Computed values

| Formula | Symmetry | Case | Theory | Remark | Result |
|---|---|---|---|---|---|
| CaHfP | P4/nmm, tetragonal | - | OFR2 | - | volume 21.2 Å³/atom |
| C4H10N4O2 | P-1, triclinic | under 2 GPa | LDA | doubtful: the cell may not be fully relaxed | hole mass (harmonic mean over directions) 6.366 m_e |
| Na3As-type Na3P | - | - | PET-OMAD-S (machine-learned potential) | - | lowest optical phonon at the zone centre (negative if imaginary) 85.57 cm⁻¹ |
| Lu4Zr3O12 | P1, triclinic | - | PBEsol | - | bulk modulus 184 GPa |